First-principles data

Ti₄GaC₂ (space group Cmcm, No. 63) by r2SCAN+rVV10 => cell volume V 361.5 Å³, number of atoms in the cell 28
SnGe₄ (space group C2/m, No. 12) by HSEsol => cell volume V 489.9 Å³, number of formula units Z 4
NaCaP (space group F4̄3m, No. 216) by LDA => cell volume V (12 atoms) 290.2 Å³
LiMg₂Hg (space group Fm3̄m, No. 225) by r2SCAN => cell volume V 302.7 Å³, number of atoms in the cell 16
MoRu₃ (space group P6̄m2, No. 187) by r2SCAN => cell volume V (4 atoms) 56.08 Å³
wurtzite GaN (space group P63mc) by PBE => cell volume V 47.00 Å³, number of atoms in the cell 4, volume per atom 11.75 Å³
Ti2CP (space group P63/mmc) by HSE06 => cell volume V 98.95 Å³, number of atoms in the cell 8, volume per atom 12.37 Å³
TiZrO (space group P3m1, No. 156) by r2SCAN => cell volume V (Z = 1) 42.42 Å³, volume per atom 14.14 Å³
silver(I) hexafluorophosphate (space group R3̄, No. 148) by r2SCAN+rVV10 => cell volume V (hexagonal axes) 292.8 Å³, number of formula units Z 3
Ta2Mo (space group I4/mmm) by r2SCAN => cell volume V (Z = 2) 102.5 Å³
In₂GaP₂As (space group P3m1, No. 156) by r2SCAN => cell volume V 148.5 Å³, number of atoms in the cell 6, volume per atom 24.75 Å³
Nb2Se (space group P4/nmm) by r2SCAN+rVV10 => cell volume V (Z = 2) 114.1 Å³, volume per atom 19.01 Å³